{"compound": "C₂₀H₃₄N₄O₈", "space_group": "#2", "method": "hybrid DFT (HSE06)", "computed min. direct gap [eV]": 4.88, "bandgap calculated with spin–orbit coupling (SOC) [eV]": 4.87}
{"compound": "Cu₃Zn₅", "space_group": "#65", "method": "DFT (r2SCAN)", "(ρλ)_max (worst transport axis) [×10⁻¹⁶ Ω m²]": 8.95}
{"compound": "Ti6Fe5Ir", "space_group": "Immm", "method": "DFT (r2SCAN)", "E_f [eV per atom]": -0.37}
{"compound": "Sr₂YAlS₅", "space_group": "#36", "method": "DFT (r2SCAN)", "electron Fröhlich parameter αe": 1.93, "Eb (electron polaron) [meV]": 65, "polaron mass for electrons [m0]": 0.75, "Fröhlich electron-phonon coupling parameter for holes": 2.67, "hole polaron binding energy [meV]": 92, "hole polaron effective mass [m0]": 2.0}
{"compound": "Mg₇Al₂₂O₄₀", "space_group": "#8", "method": "DFT (r2SCAN)", "remark": "signs depend on the cell's orientation", "d11 coefficient [pC/N]": -0.3, "d12 coefficient [pC/N]": 0.3, "d13 coefficient [pC/N]": -0.2, "d15 coefficient [pC/N]": 0.0, "d24 coefficient [pC/N]": 0.3, "d26 coefficient [pC/N]": 0.6}
{"compound": "TiNi4Pt7", "space_group": "P-1", "method": "DFT (r2SCAN)", "Ti 3d electron count per atom (filled states)": 2.8, "band center ε_3d − EF of occupied Ti states [eV]": -3.03, "Ni 3d electron count per atom (filled states)": 8.7, "band center ε_3d − EF of occupied Ni states [eV]": -1.96, "Pt 5d electron count per atom (filled states)": 9.0, "band center ε_5d − EF of occupied Pt states [eV]": -3.74}
{"compound": "ZrSb₄O₁₂", "space_group": "#139", "method": "hybrid DFT (HSE06)", "computed min. direct gap [eV]": 3.07, "bandgap calculated with spin–orbit coupling (SOC) [eV]": 3.00, "computed smallest direct gap including spin–orbit coupling (SOC) [eV]": 3.07}
{"compound": "chalcopyrite BeGeAs₂", "method": "DFT (r2SCAN)", "beryllium electric field gradient (Vzz) [×10²¹ V/m²]": -0.025, "asymmetry parameter of the electric field gradient at Be": 0.00, "Be NQCC (absolute value) [MHz]": 0.032, "highest-frequency Be NQR line [MHz]": 0.016, "germanium electric field gradient (Vzz) [×10²¹ V/m²]": 0.32, "asymmetry parameter of the electric field gradient at Ge": 0.00}
{"compound": "ZrTa₆C₇", "space_group": "#12", "system": "(001) in-plane biaxial strain of +1%", "method": "DFT-PBEsol", "atomic volume [Å3/atom]": 11.3}
{"compound": "Ba₃BiO₃Cl₃", "space_group": "#62", "method": "r2SCAN+rVV10", "bismuth electric field gradient (Vzz) [×10²¹ V/m²]": -63.4, "asymmetry parameter of the electric field gradient at Bi": 0.18, "Bi NQCC (absolute value) [MHz]": 647, "highest-frequency Bi NQR line [MHz]": 108}
{"compound": "As₁₀Te₃", "space_group": "#166", "method": "hybrid DFT (HSE06)", "bandgap calculated with spin–orbit coupling (SOC) [eV]": 0.00}
{"compound": "Ba6PdAg", "space_group": "R-3", "method": "DFT (r2SCAN)", "plasma frequency [eV]": 1.82, "root mean square (RMS) electron velocity on the Fermi surface [×10⁵ m/s]": 2.83, "ρλ [×10⁻¹⁶ Ω m²]": 45.4, "plasma frequency along the direction where it is lowest [eV]": 1.55, "max. plasma freq. [eV]": 2.26, "best-axis ρλ [×10⁻¹⁶ Ω m²]": 31.0}
{"compound": "HfPdGa₂", "space_group": "#62", "method": "DFT (r2SCAN)", "Pd NQCC (absolute value) [MHz]": 37.8, "highest-frequency Pd NQR line [MHz]": 10.5}
{"compound": "K₂PuAl₂Sb₄", "space_group": "#12", "method": "r2SCAN+rVV10", "density of states effective mass for electrons [m0]": 2.6, "effective DOS Nc (T = 300 K) [cm⁻³]": 1e+20, "energy separation to the next conduction band of the same spin [eV]": 0.19, "hole mass [m0]": 1.2, "density-of-states mass md* for holes [m0]": 5.2, "300 K effective density of valence-band states NV [cm⁻³]": 3e+20}
{"compound": "melt-quenched amorphous La₄₀O₆₀ (at.%)", "system": "W on the La site", "method": "hybrid DFT (HSE06)", "remark": "this method failed its lab check; a learned potential made the glass", "site-to-site standard deviation of the ε(+3/+2) transition level relative to the valence band maximum [eV]": 0.19, "site-to-site standard deviation of the ε(+2/+1) transition level relative to the valence band maximum [eV]": 0.22, "site-to-site standard deviation of the ε(+1/0) transition level relative to the valence band maximum [eV]": 0.09, "site-to-site standard deviation of the ε(0/-1) transition level relative to the valence band maximum [eV]": 0.17, "site-to-site standard deviation of the ε(+3/+1) transition level relative to the valence band maximum [eV]": 0.14}
{"compound": "CaNi2Rh3", "space_group": "P6/mmm", "method": "DFT (r2SCAN)", "Ca-3d N(EF) per eV per Ca atom": 0.15, "Ni-3d N(EF) per eV per Ni atom": 1.10, "Rh-4d N(EF) per eV per Rh atom": 1.13}